Simulation summary

With PBEsol, we obtain for AlBiO3 (Cm, monoclinic) a unit-cell volume (20 atoms) of 257.9 Å³. Calculations on SnZnCdSe4 (I-4, tetragonal) with HSE06 yield a volume of the conventional unit cell of 388.2 Å³, a number of formula units Z of 2 and a volume per atom of 27.73 Å³. With PBE, we obtain for NbTaNa2O6 (R3, rhombohedral) a cell volume (hexagonal axes) of 368.2 Å³ and a number of formula units Z of 3. Calculations on NiH2F4 (Fdd2, orthorhombic) with HSE06 yield a unit-cell volume of 572.9 Å³ and a number of atoms in the cell of 56. With r2SCAN+U, we obtain for NiNd2BaO5 (Immm, orthorhombic) a unit cell volume (18 atoms) of 267.7 Å³. Calculations on CSiO4 (P-3m1, trigonal) with PBE yield a unit cell volume of 169.4 Å³, a number of formula units Z of 2 and a volume per atom of 14.12 Å³. With revPBE, we obtain for alpha-AlTi3C2 a unit cell volume of 155.4 Å³ and a number of atoms in the cell of 12. With PET-OMat-S (machine-learned potential), we obtain for ScSb (P2_13, cubic) a unit cell volume (Z = 4) of 189.1 Å³. Calculations on Pt4ZrBa (F-43m, cubic) with PET-OMat-S (machine-learned potential) yield a unit-cell volume (24 atoms) of 472.1 Å³. With r²SCAN, we obtain for Rh3NiCa2Si4 (P-4m2, tetragonal) a volume of the conventional unit cell (10 atoms) of 163.0 Å³ and a volume per atom of 16.30 Å³. With PBE, we obtain for TiMoCo6 (P-6m2) a cell volume (8 atoms) of 91.34 Å³. Calculations on LaW2As5 (P21/m) with r2SCAN+rVV10 yield a unit cell volume of 342.6 Å³ and a number of atoms in the cell of 16. Calculations on K5CsP2 (P3m1, trigonal) with r²SCAN yield a unit-cell volume (8 atoms) of 295.3 Å³. With MACE-MPA-0 (machine-learned potential), we obtain for InCdScC2 (P-4m2, tetragonal) a volume of the conventional unit cell of 87.54 Å³ and a number of atoms in the cell of 5. With HSE06, we obtain for Sr4SSe3 (R-3m, rhombohedral) a volume of the conventional unit cell (hexagonal axes) of 718.8 Å³ and a number of formula units Z of 3. Calculations on Hg3CoTi4 (P4/mmm, tetragonal) with PBEsol (remark: doubtful: it relaxed to a cell whose proportions differ from the given one's by over 8%) yield a volume of the conventional unit cell (Z = 1) of 132.7 Å³ and a volume per atom of 16.59 Å³. Calculations on AuNi (R-3m, rhombohedral) with EAM (force field) yield a cell volume (hexagonal axes) of 85.64 Å³ and a number of formula units Z of 3. With LDA, we obtain for YAg2B2C (I4/mmm) a unit cell volume (Z = 2) of 156.8 Å³ and a volume per atom of 13.07 Å³. With mBEEF, we obtain for AuMo2 (I4/mmm, tetragonal) a cell volume V of 94.10 Å³ and a number of atoms in the cell of 6. With r²SCAN, we obtain for ZrGeAs (P4/nmm, tetragonal) a cell volume (6 atoms) of 113.5 Å³. Calculations on ThGeS4 (P2_1/c, monoclinic) with r2SCAN+rVV10 yield a volume of the conventional unit cell of 592.6 Å³ and a number of atoms in the cell of 24. With r²SCAN, we obtain for reidite (ZrSiO4) (I41/a) a unit cell volume (Z = 4) of 236.6 Å³. With r²SCAN, we obtain for AlB2-type Ga2Ba (P6/mmm, hexagonal) a unit cell volume of 86.57 Å³ and a number of formula units Z of 1. With MS0, we obtain for GaIn2ScN4 (C2/m, monoclinic) a volume of the unit cell of 186.0 Å³ and a number of formula units Z of 2. With r²SCAN, we obtain for Pt5YAs (P4/mmm, tetragonal) a unit cell volume (7 atoms) of 119.1 Å³. Calculations on CdLi2SiSeSTe2 (Cm, monoclinic) with PBEsol yield a conventional cell volume (16 atoms) of 406.4 Å³ and a volume per atom of 25.40 Å³. Calculations on rock-salt AgCl (Fm-3m) with LDA yield a volume of the unit cell (Z = 4) of 155.0 Å³. With r2SCAN+U, we obtain for Ba16CoSc7Mo8O48 (Fmmm) a unit cell volume of 4394 Å³ and a number of formula units Z of 4. With SevenNet-l3i5+D3(BJ) (machine-learned potential), we obtain for Zn2Mg2S3Se (P3m1, trigonal) a unit cell volume (8 atoms) of 173.9 Å³. With r²SCAN, we obtain for MgIr2Ga (Fm-3m) a unit-cell volume of 224.8 Å³ and a number of formula units Z of 4. With PBEsol, we obtain for Sc4PAsBi2 (P2/m) a cell volume of 178.5 Å³, a number of formula units Z of 1 and a volume per atom of 22.31 Å³. Calculations on half-Heusler RuTaSb with r²SCAN yield a volume of the unit cell of 232.9 Å³ and a number of formula units Z of 4.